Computed values

We ran MS-PBEl on Ag$_2$BiGaSe$_4$ (P1, No. 1) (Cm ordered phase) (remark: doubtful: it includes the strain energy of another functional's geometry) and found that its total energy with respect to the C2/m-ordered phase is 11.14 meV atom⁻¹.